ScUBr6 (C2/m)
functional: r²SCAN+rVV10 shifted to the HSE06 gap
theoretical absorption onset energy minus bandgap: 0.01 eV
direct optical absorption onset E_onset at 10 μm⁻¹: 2.06 eV
α at 589 nm (direct transitions only): 14 per μm
η_max of an ideal 0.5 μm thick solar cell (direct transitions only): 18.2 %

hexagonal GeO₂, vacancy-fluorine pair (v_{Ge}–F_{O})
functional: PBE0
remark: F_O–v_Ge(-3) may not be converged; F_O–v_Ge can rearrange into a lower defect
transition level (-3/-1) above E_v: 4.57 eV